revTPSS run on chalcopyrite AgAlS₂ finished: volume of the unit cell = 339.8 Å³, number of formula units Z = 4
optB88-vdW run on Hf₃AgGa₂ in No. 123 finished: conventional cell volume (Z = 1) = 112.8 Å³